Calculated properties

* cesium silver fluoride (CsAgF5) (space group P4/nmm): r²SCAN conventional cell volume 263.6 Å³, number of formula units Z 2
* RbTmW2O8 (space group P-1): HSE conventional cell volume 316.8 Å³, number of formula units Z 2
* MgZnSi2N4 (space group Pc): GGA-PBE conventional cell volume (16 atoms) 171.2 Å³
* intermetallic Gd2Tl (space group P63/mmc): PET-OMat-S (machine-learned potential) conventional cell volume 175.9 Å³, number of atoms in the cell 6, volume per atom 29.32 Å³
* intermetallic Mg4Au4GaSn3 (space group P-43m): TM conventional cell volume 255.7 Å³, number of formula units Z 1
* lanthanum yttrium telluride (La2YTe4) (space group I-42d): r2SCAN+rVV10 conventional cell volume (28 atoms) 868.0 Å³, volume per atom 31.00 Å³
* tungsten aluminum boride (WAlB) (space group I41/amd): r²SCAN conventional cell volume 277.0 Å³, number of formula units Z 8, volume per atom 11.54 Å³
* intermetallic WFe4 (space group Fmmm): EAM (force field) conventional cell volume (Z = 4) 248.3 Å³
* Na2InNbO4 (space group I-42m): r²SCAN conventional cell volume (Z = 2) 262.4 Å³
* intermetallic Y3Ni4Zn7 (space group C2/m): r²SCAN conventional cell volume 450.5 Å³, number of formula units Z 2
* CeIrCu (space group Imma): r²SCAN conventional cell volume (12 atoms) 208.8 Å³
* NaSbTeSe (space group P2/m): DFT-LDA conventional cell volume (8 atoms) 217.8 Å³, volume per atom 27.23 Å³
* intermetallic TaCr5 (space group Cmmm): GGA-PBEsol conventional cell volume 147.2 Å³, number of formula units Z 2
* NaCaBi (space group F-43m): r²SCAN conventional cell volume 418.8 Å³, number of formula units Z 4
* tungsten phosphide (WP) (space group I41md): GGA-PBE conventional cell volume (8 atoms) 117.3 Å³, volume per atom 14.67 Å³
* strontium titanium tin oxide (Sr2TiSnO6) (space group P4/mmm): vdW-DF-cx conventional cell volume (Z = 1) 128.0 Å³, volume per atom 12.80 Å³
* La3SnCN (space group P4mm): r²SCAN conventional cell volume (6 atoms) 159.0 Å³, volume per atom 26.50 Å³
* scandium zirconium nitride (ScZrN2) (space group P4/mmm): r²SCAN conventional cell volume 46.76 Å³, number of formula units Z 1
* AsGaInN (space group P3m1): PET-OMAD-S (machine-learned potential) conventional cell volume 75.51 Å³, number of formula units Z 1
* CaLa3Rh2Si2 (space group P1): r²SCAN conventional cell volume (16 atoms) 399.0 Å³
* Ga2Al2Te5Se (space group P1): PET-OMat-S (machine-learned potential) conventional cell volume 318.5 Å³, number of atoms in the cell 10
* VB2 (space group R-3m): GGA-PBEsol conventional cell volume (hexagonal axes) 78.10 Å³, number of formula units Z 3
* Li2CuAsS4 (space group I-42m): MACE-MPA-0 (machine-learned potential) conventional cell volume 319.2 Å³, number of formula units Z 2
* MoP (space group Pnma): optPBE-vdW conventional cell volume 119.3 Å³, number of atoms in the cell 8